First-principles data

formula & symmetry & method & result \\
\hline
GaKS₂ & R3̄m & r2SCAN & cell volume V (hexagonal axes) 254.5 Å³; number of formula units Z 3 \\
Gd₂PbRh₂ & Immm & r²SCAN+rVV10 & unit cell volume 217.6 Å³; number of atoms in the cell 10 \\
Co₂GaLu₂ & Immm & r2SCAN & volume of the unit cell 172.5 Å³; number of formula units Z 2 \\
Mg₄Se₂Te₃Zn & R3m & PBEsol & cell volume V (hexagonal axes, 30 atoms) 882.4 Å³ \\
Heusler MnRh₂Sn & Fm3̄m & PBEsol & unit-cell volume (Z = 4) 240.5 Å³ \\
Mo₂N₃Ti & P2/m & PBEsol & unit-cell volume 117.1 Å³; number of formula units Z 2 \\
Nb₂Ta₃Ti₄ & P3̄m1 & PBEsol & cell volume V 153.0 Å³; number of atoms in the cell 9 \\
NbO₈ScSi₂ & I4̄m2 & r2SCAN & unit cell volume (Z = 2) 249.1 Å³ \\
alpha-quartz O₂Si & P3₂21 & LDA & unit cell volume (9 atoms) 105.8 Å³ \\
Mo6RhPd & Pm-3 & PBEsol & unit-cell volume (Z = 1) 120.1 Å³; volume per atom 15.02 Å³ \\
LaO₈Y₃ & Cm & MACE-MPA-0 (machine-learned potential) & unit cell volume 331.8 Å³; number of atoms in the cell 24 \\
F₆RaRb & Pm3̄ & PET-MAD-S 1.6 (machine-learned potential) & conventional cell volume 124.8 Å³; number of atoms in the cell 8 \\
Al₃Ta₂ & Fdd2 & r2SCAN & volume of the unit cell 640.3 Å³; number of atoms in the cell 40; volume per atom 16.01 Å³ \\
FeMg₆O₂S₆ & I4/mmm & HSE06 & conventional cell volume (Z = 2) 494.0 Å³ \\
Y2Ni3PtGa2 & P3m1 & r2SCAN & conventional cell volume (Z = 1) 135.8 Å³ \\
GaN & P6₃/mmc & LDA & conventional cell volume (Z = 2) 59.97 Å³ \\
BiNa₂O₆Pu & R3 & r2SCAN & unit cell volume (hexagonal axes, Z = 3) 428.4 Å³; volume per atom 14.28 Å³ \\
ZrTiMn2Co2 & P-4m2 & PBEsol & cell volume 153.8 Å³; number of formula units Z 2 \\
Ba3Pd3Zn3GaSi2 & Cm & PBEsol & cell volume 555.0 Å³; number of formula units Z 2 \\
BaCaMo₂N₂ & P4̄m2 & PBEsol & conventional cell volume 111.2 Å³; number of formula units Z 1; volume per atom 18.54 Å³ \\
MgPb₄Se₃Te₂ & R3̄m & PBEsol & unit cell volume (hexagonal axes) 860.9 Å³; number of atoms in the cell 30 \\
S₂Ta & R3̄m & rVV10 & volume of the conventional unit cell (hexagonal axes) 183.5 Å³; number of atoms in the cell 9 \\
BCo₄Y & P6/mmm & MACE-MPA-0 (machine-learned potential) & unit-cell volume 148.8 Å³; number of atoms in the cell 12; volume per atom 12.40 Å³ \\
FeTaV & Imma & PET-OMat-S (machine-learned potential) & unit cell volume 167.3 Å³; number of atoms in the cell 12 \\